HSE06 gives Bi2SmO4Br (P4/mmm, tetragonal) (remark: 4f levels left out) a theoretical E_gap of 2.19 eV.

HSE06 predicts that GaCuCoNb (F-43m, cubic) has a theoretical E_gap of 0.00 eV.

HSE06 predicts that ordered Zr2Se2.5S0.5 (C2/m, monoclinic) has a theoretical E_gap of 0.00 eV.

HSE06 gives Pd2Ge (P4/nmm) a theoretical E_gap of 0.00 eV.

r2SCAN predicts that Y3LuS4Te2 (P-1) (P-1 order with 36% unlike pairs) has a theoretical E_gap of 2.16 eV.

PBE0 predicts that NbSc15Mg8O32 (R-3m, rhombohedral) has a theoretical E_gap of 2.38 eV.

HSE06 predicts that Zr2LiN3 (Cmcm, orthorhombic) has a theoretical E_gap of 1.35 eV.

HSE06 gives the (110) face of Ti5CN4 (I4/mmm, tetragonal) (t_film = 4.2 Å) a theoretical E_gap of 0.00 eV.

TASK gives gamma-calcium metaphosphate (Cc, monoclinic) a theoretical E_gap of 8.53 eV.

HSE06 gives CuSmBaSe2S (Cmcm, orthorhombic) (remark: 4f levels left out) a theoretical E_gap of 1.75 eV.

HSE06 gives Li3Pm2YTe6 (C2/m) (remark: 4f levels left out) a theoretical E_gap of 1.41 eV.

WC predicts that SrHfO3 (Cmcm) (+2% uniaxial strain along [100]) has a theoretical E_gap of 3.71 eV. As measured, unstrained SrHfO3 (cubic perovskite, Pm-3m) has a band gap of 6.1 eV.

HSE06 gives C4H12F6N2Si (C2/c, monoclinic) a theoretical E_gap of 9.25 eV.

r2SCAN predicts that LiAtO3 (P63, hexagonal) has a theoretical E_gap of 3.20 eV.

r²SCAN+rVV10 gives PuAgRbSeS2 (P21/m, monoclinic) a theoretical E_gap of 0.00 eV.

r2SCAN gives MgFe2O3 (Immm) a theoretical E_gap of 0.00 eV.